DFT results

compound & symmetry & theory & ⟨V$_{Bader}$⟩(La) [Å3] & ⟨V$_{Bader}$⟩(Pd) [Å3] & ⟨V$_{Bader}$⟩(Au) [Å3] & ⟨V$_{Bader}$⟩(Zn) [Å3] \\
\hline
La2Pd3AuZn4 & P-4m2 & DFT (r2SCAN) & 22.5 & 22.5 & 23.5 & 15.2 \\